DFT results

| Compound | Symmetry | Theory | Result |
|---|---|---|---|
| Bi2Cu(SeO3)4 | P21/c | r²SCAN | formation energy -0.98 eV per atom |
| La<sub>3</sub>Pt<sub>4</sub>Zn<sub>7</sub> | C2/m | r²SCAN | net magnetic moment 0.00 μB per atom |